MnIn(BO3)2 (P-1, No. 2) by r2SCAN+U and HSE06 -> wavenumber of the most intense infrared band 1186 cm-1, integrated intensity of the strongest infrared absorption band 3060 km/mol, total infrared absorption intensity 9078 km/mol, maximum polar-mode LO frequency ω_LO 1419 cm-1